Calculated properties

triclinic HfLa₇Ni₈O₃₂ (space group P1) | r2SCAN+U | unit cell volume 593.3 Å³ | number of atoms in the cell 48
tetragonal SiTa₂ (space group I4/mmm) | PET-OMat-S (machine-learned potential) | unit cell volume (6 atoms) 99.81 Å³ | volume per atom 16.63 Å³
cubic Ag₂H₆LiRh (space group Fm3̄m) | r2SCAN+D3(BJ)-ATM | unit cell volume (Z = 4) 342.6 Å³ | volume per atom 8.564 Å³
tetragonal AsBaFZn (space group P4/nmm) | DFT (LDA) | unit cell volume (Z = 2) 160.3 Å³
orthorhombic AlCoRuTa (space group Pmmm) | PET-OMat-S (machine-learned potential) | unit cell volume (4 atoms) 56.33 Å³ | volume per atom 14.08 Å³
cubic BCu₆Y₂ (space group Fm3̄m) | HSEsol | unit cell volume 531.1 Å³ | number of atoms in the cell 36
hexagonal CsNaS (space group P6̄m2) | MS-B86bl | unit cell volume 103.1 Å³ | number of formula units Z 1
Fe2N (space group Pbcn) | DFT (r2SCAN) | unit cell volume 121.7 Å³ | number of atoms in the cell 12 | volume per atom 10.14 Å³
Y2O2Te (space group I4/mmm) | DFT-PBEsol | unit cell volume 185.8 Å³ | number of atoms in the cell 10 | volume per atom 18.58 Å³
rhombohedral Mn₂NbO₆V (space group R3) | DFT (r2SCAN) | unit cell volume (hexagonal axes, Z = 3) 334.5 Å³
ErCuS2 (space group P3m1) | rev-vdW-DF2 | unit cell volume (4 atoms) 79.00 Å³
orthorhombic CGe₈Si (space group Imm2) | DFT (LDA) | unit cell volume (20 atoms) 384.5 Å³
NiNb2O6 (space group Pbcn) | r2SCANh | unit cell volume (Z = 4) 398.9 Å³
hexagonal Co₇Mo (space group P6̄m2) | EAM (force field) | unit cell volume (Z = 1) 93.72 Å³
MgNiFeSnSe4 (space group Pmm2) | HSE06+D3 | unit cell volume 174.6 Å³ | number of atoms in the cell 8
orthorhombic Ag₂Ba₅N (space group Fmmm) | r2SCAN+rVV10 | unit cell volume 1255 Å³ | number of formula units Z 4 | volume per atom 39.21 Å³